Computed values

Q: What does r2SCAN+rVV10 give for CdMnTe2 in R3m?
A: The density is 5.36 g/cm³, the energy above competing phases is 15 meV/atom and the cohesive energy is 2.97 eV/atom.

When AgSbS2 (C2/c) is measured, the density is 5.2 g/cm³ (miargyrite).
Q: What does r²SCAN give for alpha-AgSbS2 in C2/c, no. 15?
A: The density is 5.02 g/cm³, the energy above competing phases is -10 meV/atom and the cohesive energy is 3.09 eV/atom.